DFT results

Within PET-MAD-S 1.6 (machine-learned potential), RbTlPb₂Cl₆ [#146] is found to have a unit cell volume (hexagonal axes, Z = 3) of 1028 Å³.
HfZrPd4 [F-43m] was studied in TM, where its conventional cell volume equals 405.6 Å³ and its number of formula units Z equals 4.
Within r²SCAN, CsMgAgSe2 [Cmme] is found to have a unit-cell volume of 610.9 Å³, a number of formula units Z of 4 and a volume per atom of 30.55 Å³.
Within PBE, Zr₄Ni₃As₈ [#115] is found to have a unit cell volume of 259.1 Å³ and a number of atoms in the cell of 15.
NdCu₄Hg [#216] was studied in r²SCAN, where its unit cell volume equals 382.3 Å³ and its number of formula units Z equals 4.
Within r²SCAN, Li₄CdP₂ [#166] is found to have a cell volume (hexagonal axes, 21 atoms) of 398.7 Å³.
Within r²SCAN, W₂FeSn [#47] is found to have a unit cell volume (Z = 19) of 1365 Å³.
KSbO₂ [#15] was studied in LDA, where its cell volume equals 273.8 Å³, its number of atoms in the cell equals 16 and its volume per atom equals 17.11 Å³.
TaC [F-43m] was studied in MACE-MPA-0 (machine-learned potential), where its cell volume V equals 110.5 Å³ and its number of formula units Z equals 4.
HfZr₂SiO₈ [#115] was studied in PET-OMat-S (machine-learned potential), where its unit cell volume (12 atoms) equals 131.9 Å³.
Within r²SCAN, MgRu₂Si₂ [#139] is found to have a unit-cell volume of 156.6 Å³ and a number of atoms in the cell of 10.
Within PET-OMAD-S (machine-learned potential), Co₃NiSi₄ [#146] is found to have a cell volume V (hexagonal axes, Z = 3) of 255.5 Å³.
Sc2B3N5 [R3m] was studied in PET-OMAD-S (machine-learned potential), where its cell volume (hexagonal axes, Z = 3) equals 263.9 Å³.
Within PW91, α-AuTi3 [Pm-3m] is found to have a unit cell volume of 67.60 Å³ and a number of formula units Z of 1.
Rb₂PdC₂ [#164] was studied in PET-MAD-S 1.6+D3(BJ) (machine-learned potential), where its unit cell volume (Z = 1) equals 127.9 Å³ and its volume per atom equals 25.59 Å³.
CaH₂ [#225] was studied in LDA, where its conventional cell volume (Z = 4) equals 149.1 Å³ and its volume per atom equals 12.43 Å³.
Ag₂TaXeF₁₁ [#15] was studied in HSE06+D3, where its unit cell volume equals 981.6 Å³ and its number of formula units Z equals 4.
CuAgAl₂S₂Te₂ [#1] was studied in WC, where its volume of the unit cell (Z = 1) equals 189.1 Å³.
PbFBr [P4/nmm] was studied in r²SCAN, where its volume of the unit cell (Z = 2) equals 135.2 Å³.
Within r²SCAN, Y₂Pt₃Ge₅ [#72] is found to have a unit cell volume (Z = 4) of 745.6 Å³ and a volume per atom of 18.64 Å³.
Within PBEsol, NbCoAg [#194] is found to have a cell volume V of 87.94 Å³, a number of atoms in the cell of 6 and a volume per atom of 14.66 Å³.
Within PET-OMAD-S (machine-learned potential), SnGeSi [#164] is found to have a cell volume V of 152.1 Å³ and a number of atoms in the cell of 6.
Within PBEsol, Sc₂Zr₃MoN₆ [#12] is found to have a cell volume (Z = 4) of 537.1 Å³ and a volume per atom of 11.19 Å³.
Within SevenNet-0 (machine-learned potential), Cs2Zn2AsP [P-6m2] is found to have a volume of the unit cell of 181.1 Å³ and a number of atoms in the cell of 6.
Within SevenNet-0 (machine-learned potential), PdCuBiSeS [Cmc21] is found to have a cell volume V (Z = 4) of 429.3 Å³.
KBiZr₂O₆ [#123] was studied in PBE, where its unit cell volume equals 143.7 Å³, its number of formula units Z equals 1 and its volume per atom equals 14.37 Å³.
Within r²SCAN+rVV10, Tl₄CuHgO₄ [#15] is found to have a cell volume (40 atoms) of 869.6 Å³ and a volume per atom of 21.74 Å³.
Within GFN1-xTB (tight binding), SnGe₇ [#156] is found to have a cell volume V of 201.7 Å³ and a number of formula units Z of 1.
Within r²SCAN, RuSi [R-3m] is found to have a unit cell volume (hexagonal axes, Z = 3) of 74.40 Å³ and a volume per atom of 12.40 Å³.
Within r²SCAN, AlB5P5As [Pm] is found to have a unit cell volume (Z = 1) of 160.4 Å³.
ZrGe₃O₈ [#3] was studied in SevenNet-l3i5 (machine-learned potential), where its conventional cell volume equals 124.2 Å³, its number of formula units Z equals 1 and its volume per atom equals 10.35 Å³.
Li₂MgH₄ [#139] was studied in r²SCAN, where its unit cell volume equals 145.1 Å³, its number of formula units Z equals 2 and its volume per atom equals 10.36 Å³.